Ru₈TiSi₇ (#221) was studied in revTPSS, where its cell volume V (16 atoms) equals 200.3 Å³ and its volume per atom equals 12.52 Å³.
Within r²SCAN+rVV10, Ti7Bi (Cmmm) is found to have a cell volume V of 290.6 Å³ and a number of formula units Z of 2.
Within LDA, K₂RbF₃ (#71) is found to have a unit cell volume of 230.2 Å³ and a number of atoms in the cell of 12.
NbMoPd (P4/nmm) was studied in HSE06, where its unit cell volume equals 96.06 Å³ and its number of atoms in the cell equals 6.